DFT results

LaAgAuGa2 in #129 was studied in MACE-MPA-0 (machine-learned potential), where its unit-cell volume equals 217.6 Å³ and its number of atoms in the cell equals 10.
Within DFT-PBE, Mg4Sb2O9 in P-3c1 is found to have a unit-cell volume (Z = 2) of 335.4 Å³.
ZrNbMn4 in #164 was studied in DFT (r2SCAN) (remark: doubtful: the cells may be in different spin or electronic states, so their differences needn't come from the stated change), where its unit-cell volume equals 187.6 Å³ and its number of formula units Z equals 2.
K2ScReO6 in #225 was studied in DFT (r2SCAN), where its unit-cell volume (Z = 4) equals 508.4 Å³.
PdSe in P42/mbc was studied in DFT (r2SCAN), where its unit-cell volume (48 atoms) equals 963.8 Å³.
CuZn2AlTe4 in #40 was studied in hybrid DFT (HSE06), where its unit-cell volume (32 atoms) equals 906.0 Å³ and its volume per atom equals 28.31 Å³.
ErMnIr4 in #216 was studied in DFT-PBEsol (remark: not the ground state), where its unit-cell volume equals 396.0 Å³ and its number of formula units Z equals 4.
Within SevenNet-l3i5 (machine-learned potential), TiMoCo8Al2 in #156 is found to have a unit-cell volume (12 atoms) of 145.7 Å³.
Within DFT (r2SCAN), CuCN2 in #63 is found to have a unit-cell volume (Z = 4) of 174.7 Å³.
Within DFT (r2SCAN), Ga7AlO12 in #2 is found to have a unit-cell volume of 413.6 Å³, a number of formula units Z of 2 and a volume per atom of 10.34 Å³.
Within DFT-PBE, CaMnC in #131 is found to have a unit-cell volume (6 atoms) of 102.2 Å³ and a volume per atom of 17.03 Å³.
Within hybrid DFT (HSE06), Fe7Mn in Im-3m is found to have a unit-cell volume (16 atoms) of 205.9 Å³.
ZnSnHg4S2Se4 in #8 was studied in DFT (r2SCAN), where its unit-cell volume equals 663.0 Å³ and its number of atoms in the cell equals 24.
Within PBEsol+D3, In2AlAs3 in #119 is found to have a unit-cell volume of 308.7 Å³ and a number of atoms in the cell of 12.
Within PET-MAD-S 1.6 (machine-learned potential), Ga3InN4 in #221 is found to have a unit-cell volume of 82.19 Å³, a number of atoms in the cell of 8 and a volume per atom of 10.27 Å³.
SnS in #87 was studied in DFT-PBEsol, where its unit-cell volume equals 458.1 Å³ and its number of atoms in the cell equals 16.
YAlO3 in R-3c was studied in vdW-DF-cx, where its unit-cell volume (hexagonal axes, Z = 6) equals 305.0 Å³ and its volume per atom equals 10.17 Å³.
Within DFT (r2SCAN), LuTi2Mn3 in P4/mmm (remark: doubtful) is found to have a unit-cell volume of 103.4 Å³ and a number of formula units Z of 1.
Within DFT (r2SCAN), Cu2ZnTcO6 in #65 is found to have a unit-cell volume of 207.2 Å³ and a number of formula units Z of 2.
CdZn5STe5 in #8 was studied in hybrid DFT (HSE06), where its unit-cell volume (24 atoms) equals 680.2 Å³.
monoclinic ThC2 was studied in PET-MAD (a learned potential that was trained on r²SCAN), at its own relaxed structure and not DFT's, where its unit-cell volume (Z = 4) equals 182.9 Å³ and its volume per atom equals 15.24 Å³.
Within r²SCAN+U+rVV10, CdMnBr4 in #166 is found to have a unit-cell volume (hexagonal axes) of 501.5 Å³ and a number of atoms in the cell of 18.
Within DFT (r2SCAN), CoPtSi2 in #26 is found to have a unit-cell volume (8 atoms) of 105.6 Å³.
NbRu2Ir in #123 was studied in DFT-PBE, where its unit-cell volume equals 59.61 Å³ and its number of atoms in the cell equals 4.